Calculated properties

[r2SCAN] CoY2C4 (#72): net moment = 0.79 μB per formula unit
[RPBE] C15 Rh2Sm (remark: 4f moments left out): net moment = 0.00 μB per formula unit
[r2SCAN] Y5Ga2Sb2 (Cmce): net moment = 0.97 μB per formula unit
[rVV10+SOC] L12 MnNi3 (Pm-3m): net moment = 4.71 μB per formula unit
[r2SCAN] RaNp2N4 (Fd-3m): net moment = 4.00 μB per formula unit
[MS2] Hf3V2N5 (Immm) (remark: another spin order may be lower): net moment = 4.22 μB per formula unit
[r²SCAN+rVV10] Ba5Sb2O2 (P4/mmm): net moment = 0.00 μB per formula unit
[r²SCAN+rVV10] CrMn7 (#139) (remark: doubtful; another spin order may be lower): net moment = 23.11 μB per formula unit
[OFR2] C15 LuFe2 (Fd-3m): net moment = 3.02 μB per formula unit
[r2SCAN] Cu4BiNaKO8 (#7) (remark: the magnetic order is undecided): net moment = 1.00 μB per formula unit
[r2SCAN] GaInTe (#11): net moment = 0.00 μB per formula unit
[r²SCAN+rVV10] AuSe4S2Cl2 (#2): net moment = 0.00 μB per formula unit
[r²SCAN+rVV10] ThRaBr6 (#163): net moment = 0.00 μB per formula unit
[PBEsol] Au5Ti3 (#123): net moment = 0.44 μB per formula unit
[r2SCAN] Pd12Ag3Sb (P4/mmm): net moment = 0.85 μB per formula unit
[r²SCAN0] CdCl2-type CoCl2 (R-3m) (remark: in its own antiferromagnetic order): net moment = 0.00 μB per formula unit
[LDA] MnKS2 (#15) (remark: other calculations of this phase find no net moment): net moment = 1.95 μB per formula unit
[LDA] NiPO3 (#12) (remark: not the ground state): net moment = 2.0 μB per formula unit
[r2SCAN] TiSi (Cmcm): net moment = 0.00 μB per formula unit
[r²SCAN+rVV10] AuNiTe2 (#166): net moment = 0.00 μB per formula unit
[PBEsol] V2NbS6 (#8) (remark: another spin order may be lower): net moment = 2.23 μB per formula unit
[r2SCAN] Zn3MnO4 (#215) (remark: other calculations of this phase find no net moment): net moment = 5.00 μB per formula unit
[r2SCAN] Ni20InSn2B6 (Fm-3m): net moment = 0.00 μB per formula unit
[r²SCAN+rVV10] HgAg2SiSeS3 (#31): net moment = 0.00 μB per formula unit